First-principles data

orthorhombic Pd6AgAl2 (Fmmm), on the lattice of Pd6CuAl2 | MACE-MPA-0 (machine-learned potential) | K0 185 GPa
CrNiPt2 (I4/mmm) | r2SCAN | size of the spin moment per chromium atom with spin-orbit interaction included 2.94 μ_B | size of the spin moment per nickel atom with spin-orbit interaction included 0.78 μ_B
UOBr4 (I4/m) | r2SCAN + spin-orbit coupling | valence-band spin splitting 0.00 meV | valence-band spin-splitting coefficient α 0.00 eV Å | spin-orbit-induced spin splitting in the conduction band 0.00 meV | conduction-band spin-splitting coefficient α 0.00 eV Å
tetragonal RaPo3 (P4/mbm) | PET-MAD-S 1.6 (machine-learned potential) | lowest optical-branch frequency at the BZ center (negative for an imaginary mode) 15.80 cm-1
orthorhombic Y3Ga2Si3 (Cmcm) | r2SCAN | unscreened plasma frequency 2.64 eV | root mean square (RMS) electron velocity on the Fermi surface 3.83 ×10⁵ m/s | product of electrical resistivity ρ and carrier mean free path λ 29.2 ×10⁻¹⁶ Ω m² | minimum plasma frequency 2.41 eV | largest intraband plasma frequency 3.00 eV | best-axis ρλ 22.8 ×10⁻¹⁶ Ω m²
monoclinic Au3Ag2 (C2/m), at 4 GPa | r2SCAN | mean atomic volume 16.9 A^3/atom
monoclinic CrNi2Pt8 (C2/m) | r2SCAN | size of the spin moment per chromium atom with spin-orbit interaction included 3.09 μ_B | size of the spin moment per nickel atom with spin-orbit interaction included 0.96 μ_B | size of the spin moment per platinum atom with spin-orbit interaction included 0.19 μ_B | net spin magnetisation including spin-orbit coupling 0.02 μB per formula unit
monoclinic CdVI4 (C2/m) | r2SCAN+U+rVV10 | size of the spin moment per vanadium atom with spin-orbit interaction included 2.70 μ_B